Simulation summary

Q: What does r2SCAN with spin–orbit coupling give for free carriers (electrons) in triclinic CuGaCOCl₄ (P1̄)?
A: The Seebeck coefficient at 900 K (doping 1e+18 per cm³) is -757 μV/K, the Seebeck coefficient at 900 K (doping 1e+19 per cm³) is -558 μV/K, the Seebeck coefficient at 900 K (doping 1e+20 per cm³) is -360 μV/K and the Seebeck coefficient at 900 K (doping 1e+21 per cm³) is -163 μV/K.

Q: What does r2SCAN give for monoclinic B₄C (Cm)?
A: The formation energy is -0.13 eV per atom.
In experiments on B4C (R-3m), the formation enthalpy is -17.1 kcal/mol, or -0.148 eV/atom (298 K).

Task: estimate the mBEEF result for monoclinic Zr₂ReTe₆ (C2/m) (remark: doubtful: it includes the strain energy of another functional's geometry).
Answer: formation energy -0.50 eV per atom

Task: estimate the MACE-MPA-0 (machine-learned potential) result for monoclinic Ba₃CuAg₂O₆ (C2/m).
Answer: volume 17.0 Å³ per atom

Q: What does r2SCAN give for monoclinic Ag₃CrF₇(001) (Cm) (outermost layer F, subsurface 2 Ag)?
A: The work function is 6.01 eV.

Task: estimate the r2SCAN result for B-type AlP₃O₉.
Answer: rms displacement along one axis at 0 K (Al) 0.044 Å, rms displacement along one axis at 0 K (P) 0.040 Å and rms displacement along one axis at 0 K (O) 0.058 Å

Q: What does HSE06 give for orthorhombic KCaCl₃?
A: The calculated band gap is 7.10 eV.

Q: What does r2SCAN give for Zr4AuGeC2 (P-6m2)?
A: The mean Bader charge (Zr) is 1.71 e, the mean Bader charge (Au) is -1.33 e, the mean Bader charge (Ge) is -1.18 e and the mean Bader charge (C) is -2.17 e.

Task: estimate the PBEsol result for triclinic LiBaBiI₅Cl (P1).
Answer: transverse speed of sound in a polycrystal 1.074 km/s and elastic Debye temperature 105.7 K

Task: estimate the r2SCAN result for monoclinic Si₂SO₃ (C2).
Answer: volume 16.6 Å³ per atom

Task: estimate the r2SCAN result for tetragonal LaY₄Al (P4/mmm).
Answer: log moment slope with log volume 0.47 and hydrostatic bulk modulus 41.6 GPa

Q: What does r2SCAN+D3(BJ) give for beta-KrF2 (P42/mnm)?
A: The volume is 19.8 Å³ per atom.

Task: estimate the r2SCAN result for the S 2p core level of chalcopyrite AgGaS2 (I-42d) (reference: 2H-TaS2, in space group 194).
Answer: binding energy from the valence band top 161.45 eV, binding energy shift 0.64 eV, initial state part of the shift 0.06 eV and screening part of the shift 0.58 eV

Q: What does r2SCAN give for tetragonal Ba₂Sr₂In₂N (I4₁/amd)?
A: The quadrupole coupling size (Sr) is 125 MHz, the highest NQR line (Sr) is 20.8 MHz, the field gradient Vzz (In) is -7.46 ×10²¹ V/m², the field gradient's asymmetry (In) is 0.35, the quadrupole coupling size (In) is 139 MHz and the highest NQR line (In) is 23.0 MHz.

Q: What does r2SCAN give for monoclinic Tl₂RhCl₂Br₄ (C2/m)?
A: The volume is 27.9 Å³ per atom.

Task: estimate the r2SCAN result for MgRh3B2 (P6/mmm).
Answer: electrons per atom (filled shells, Rh 4d) 8.3, band centre from the Fermi level (filled shells, Rh 4d) -3.28 eV, electrons per atom (filled shells, B 2p) 2.4 and band centre from the Fermi level (filled shells, B 2p) -4.68 eV

Q: What does r2SCAN+U give for monoclinic CaMn₃O(PO₄)₃ (P2₁/m)?
A: The mean on site force constant (Ca) is 99 N/m, the mean on site force constant (Mn) is 305 N/m, the mean on site force constant (P) is 992 N/m and the mean on site force constant (O) is 335 N/m.

Task: estimate the r2SCAN result for Sn-119 Mossbauer data on orthorhombic Sr₂Ga₅Sn (Cmcm).
Answer: isomer shift against CaSnO3 or SnO2 (Sn) 1.89 mm/s, quadrupole splitting (Sn) 1.02 mm/s, field gradient Vzz (Sn) -12.1 ×10²¹ V/m² and field gradient's asymmetry (Sn) 0.28

Q: What does HSE06 with spin–orbit coupling give for electrons in Sr2CaSnSe4 (P2/m)?
A: The Seebeck coefficient at 600 K (doping 1e+18 per cm³) is -573 μV/K, the Seebeck coefficient at 600 K (doping 1e+19 per cm³) is -380 μV/K, the Seebeck coefficient at 600 K (doping 1e+20 per cm³) is -212 μV/K and the Seebeck coefficient at 600 K (doping 1e+21 per cm³) is -77 μV/K.

Q: What does EAM (force field) give for Au4Ag (I4/mmm)?
A: The lowest optical phonon at the zone centre (negative if imaginary) is 45.30 cm⁻¹.

Task: estimate the r2SCAN+rVV10 result for KAlSiS4 (I-4) (at 300 K).
Answer: cubic forces at classical thermal displacements percent of harmonic 17, four phonon percent of heat carrying phonons scattering 23 and tunnelling percent of conductivity 17

Task: estimate the r2SCAN+rVV10 result for tetragonal Tl₄PbTe₃ (I4/mcm).
Answer: energy above hull 0.0 meV/atom, cohesive energy 2.90 eV/atom, density 9.05 g/cm³ and formation energy with spin-orbit coupling -0.326 eV/atom
In the lab, it shows a density of 9.161 g/cm³ (tetragonal, calculated from measured lattice parameters, X-ray).

Task: estimate the r2SCAN result for monoclinic Y₂Mn₄C₅ (C2/m) (remark: the magnetic order is undecided).
Answer: largest atomic moment 2.56 μB, magnetisation 0.44 T, size of the spin polarisation at Fermi level 10 % and lead of parallel spins over the best other order -80 meV per magnetic atom

Task: estimate the r2SCAN result for tetragonal MnFeRu₄Ga₂ (P4/mmm).
Answer: states at the Fermi level per eV per atom of its element (Mn 3d) 0.41, states at the Fermi level per eV per atom of its element (Fe 3d) 0.29, states at the Fermi level per eV per atom of its element (Ru 4d) 0.83, states at the Fermi level per eV per atom of its element (Ga 4s) 0.019 and states at the Fermi level per eV per atom of its element (Ga 4p) 0.082

Task: estimate the r2SCAN result for tetragonal YAgCr₂O₈ (I4̄).
Answer: electron Frohlich coupling 2.65, electron polaron binding 127 meV, electron polaron mass 3.2 m_e, hole Frohlich coupling 5.15, hole polaron binding 257 meV and mean longitudinal polar phonon 46 meV

Task: estimate the r2SCAN with HSE06 band edges result for Ni on Ga's site in rhombohedral LaGaO3 (R-3c) (remark: further charges may be stable).
Answer: emission width at 300 K (electron capture at charge 0) 0.68 eV

Q: What does r2SCAN give for monoclinic Na₄GaICl₄ (C2/m)?
A: The formation energy is -1.69 eV per atom.

Q: What does r2SCAN give for monoclinic Sc₂HfTiN₄ (P2/m)?
A: The nearest neighbours (Ti–N) is 2.18 Å, the nearest neighbours (Hf–N) is 2.21 Å and the nearest neighbours (Sc–N) is 2.23 Å.

Task: estimate the PBEsol result for HfZrGe2O8 (Cm) (at 10 GPa) (remark: without LO-TO splitting).
Answer: highest zone-center phonon frequency 828 cm⁻¹

Task: estimate the r2SCAN+rVV10 with HSE06 band edges result for antisite S on the Cd sublattice in orthorhombic ordered CdSe₀.₂₅S₀.₇₅ (Pmn2₁) (Wyckoff site 2a, x = 0, y = 0.82, z = 0.48).
Answer: emission width at 300 K (electron capture at charge +1) 0.42 eV

Q: What does r2SCAN+rVV10 give for a random alloy of CdSn0.367Si0.633P2 (I-42d)?
A: The mixing energy is 11.5 meV/atom, the interaction parameter is 0.198 eV per shared site, the density is 4.35 g/cm³ and the volume above Vegard's law is -0.1 %.

Q: What does r2SCAN give for orthorhombic RuAsP (Pmn2₁) (absolute temperature 300 K)?
A: The lattice thermal conductivity is 33 W/(m K), the isotopically pure lattice thermal conductivity is 34 W/(m K), the lattice thermal conductivity in 100 nm grains is 17 W/(m K), the lattice thermal diffusivity is 14 mm²/s, the isochoric heat capacity is 2.30 MJ/(m³ K) and the heat capacity weighted anharmonic linewidth percent of frequency is 0.37.